Simulation summary

MnHf (space group Pm-3m, no. 221) was studied in PBEsol, where its net magnetic moment equals 0.71 μB per formula unit. Within HISS, NpSeO₅ (space group P2₁/m, no. 11) (remark: other calculations of this phase find no net moment) is found to have a net magnetic moment of 1.00 μB per formula unit. GaCuGeP₃ (space group C222₁, no. 20) was studied in r2SCAN+rVV10, where its net magnetic moment equals 0.00 μB per formula unit. Within PBEsol+SOC, AlPrGe (space group I4₁md, no. 109) (remark: other calculations of this phase find no net moment) is found to have a net magnetic moment of 2.21 μB per formula unit. MnMo₂S₂Se₄ (space group P3m1, no. 156) was studied in rVV10 (remark: not the ground state; doubtful), where its net magnetic moment equals 1.35 μB per formula unit. MgCl₂·2H₂O (space group C2/m, no. 12) was studied in r2SCAN+D3, where its net magnetic moment equals 0.00 μB per formula unit. TlCo₂Se₂ (space group I4/mmm, no. 139) was studied in PBEsol+SOC (remark: other calculations of this phase find no net moment), where its net magnetic moment equals 1.56 μB per formula unit. Within r2SCAN+rVV10, ReP₂H₈Br₆ (space group Fm-3m, no. 225) is found to have a net magnetic moment of 0.00 μB per formula unit. Within EV93, Ni₅Pt₆Si (space group Cmmm, no. 65) (remark: another spin order may be lower) is found to have a net magnetic moment of 4.73 μB per formula unit. Within v2-sregTM, Ga₅CoFe₄ (space group P4/mmm, no. 123) (remark: another spin order may be lower) is found to have a net magnetic moment of 2.30 μB per formula unit. Within r2SCAN, V₂Ti₃Cr₃Li₄O₁₆ (space group P1, no. 1) is found to have a net magnetic moment of 0.00 μB per formula unit. In₁₀CuRh₈Li (space group P4/m, no. 83) was studied in r2SCAN+rVV10, where its net magnetic moment equals 0.00 μB per formula unit. Hf₃BN₂ (space group Immm, no. 71) was studied in r2SCAN, where its net magnetic moment equals 0.00 μB per formula unit. Within rev-vdW-DF2, Nb₃TeI₆Br (space group P3m1, no. 156) is found to have a net magnetic moment of 0.00 μB per formula unit. Within HSE06+D3, chromium(III) sulfate (space group R-3, no. 148) (remark: D3 may have made this false; in its own antiferromagnetic order) is found to have a net magnetic moment of 0.00 μB per formula unit. Ti₂Eu₂O₅ (space group P4/mmm, no. 123) was studied in HSE06 (remark: another spin order may be lower), where its net magnetic moment equals 14.09 μB per formula unit.